ordered Sc₀.₂₅Al₀.₇₅N (Amm2); r²SCAN, from the elastic constants; vL (polycrystal) 9.61 km/s; polycrystalline shear wave velocity vs 5.16 km/s; elastic Debye temperature 750 K